Compound; Space group; Functional; Shear modulus [GPa]; Young's modulus [GPa]; Poisson ratio; Density [g/cm³]; Hydrostatic bulk modulus [GPa]; Universal anisotropy index
CaMoF5; C2/c, monoclinic; r2SCAN+U; 27.0; 72.2; 0.34; 3.45; 73.9; 8.1